Simulation summary

compound  symmetry  method  remark  ΔHf [eV per atom]  experimental value
SrAgCrTe₃  No. 11  r²SCAN+rVV10  -  -0.8  -
Rb₂Np₂ZrS₆  No. 12  r²SCAN+rVV10  -  -1.9  -
monoclinic samarium sesquioxide  -  MACE-MPA-0 (a learned potential that was trained on PBE), at its own relaxed structure and not DFT's  -  -3.4  formation enthalpy -433.9 kcal/mol (monoclinic, 298.15 K)
La₂MgAg₄Zn₃  No. 115  r²SCAN  -  -0.3  -
Li2O  P42/mnm  GGA-PBEsol  -  -1.8  Li2O (anti-CaF2 type, Fm-3m): formation enthalpy -599.1 kJ/mol
CaCuMg6O8  P4/mmm  r²SCAN  -  -2.6  -
Sc₅Ir₂Sn₄  No. 55  r²SCAN  -  -0.8  -
Na₂HfGe₂O₇  No. 2  r²SCAN  -  -2.4  -
AuCu₂GeTe₄  No. 121  PET-MAD-S 1.6 (machine-learned potential)  -  -0.1  -
Pd₅SbGe  No. 123  LDA  doubtful: it includes the strain energy of another functional's geometry  -0.4  -
KAg₂SbS₃  No. 2  PBE0  -  -0.5  -
3R-CuRhO₂  -  r²SCAN+U+rVV10  -  -0.9  -